Computed values

Ba4Ta2Se9 in C2/c by DFT-r2SCAN → crystal density 5.67 g/cm^3, energy relative to the most stable decomposition products 14 meV per atom, atomisation energy per atom 4.81 eV per atom
tetragonal In5CuCa in P4/mmm by optPBE-vdW → heat of formation -0.18 eV per atom
eriochalcite (H4CuO2Cl2), pressurized to 5 GPa by r²SCAN+D3(BJ) → magnetic moment per atom 0.11 Bohr magnetons per atom
orthorhombic CuCa2(001) surface in Pnma, top layer Ca, then Ca and Cu by r²SCAN+rVV10 → cleavage energy per unit area 63.2 meV/Å^2, average surface stress (fxx + fyy)/2 (positive in tension) 0.0 N/m
trigonal NpGaCsBr6 in P312 by r²SCAN+rVV10 → hole effective mass mh* in the (001) plane 8.9 m_0, effective hole mass along the crystallographic c axis 4.0 m_0
vertical GaSe/MoTeS heterostructure of monolayers by HSE06 with r²SCAN's spin-orbit shift → theoretical band gap Eg of the bottom layer 1.49 eV, theoretical band gap Eg of the top layer 2.98 eV
monoclinic benzene (C6H6), pressurized to 1.5 GPa by HSE06+D3 → electron effective mass 1.18 m_0
tetragonal GaMnNi2 in I4/mmm by DFT-r2SCAN → mean linear CTE at room temperature 12.3 ×10⁻⁶ K⁻¹, Gruneisen constant at room temperature 1.84, thermal pressure coefficient γV at room temperature 5.9 MPa/K, zero-point volume expansion 0.55 % of volume, volume V at room temperature 12.14 Å³/atom
tetragonal Ga2Nb3(221) surface in P4/mbm by DFT-r2SCAN → γ_surf 2.41 J m⁻²
orthorhombic ZnAg4 in Immm by DFT-PBEsol → min. optical phonon freq. at Γ (imag. as negative) 49.99 cm-1
orthorhombic calcium gallate in Pbcm by DFT-r2SCAN → shortest Ga–O distance 1.86 Å, shortest Ca–O distance 2.33 Å
BaPdZn2 in Cmcm, (001) surface, 11.3 Å film by r²SCAN+SOC → E_vac − EF 3.46 eV